Simulation summary

DFT (PBE) gives HfTi2NbN4 (P2/m) a shortest bond length from Hf to its first coordination sphere of 2.215 Å and a largest Hf–ligand distance in the first coordination shell of 2.218 Å.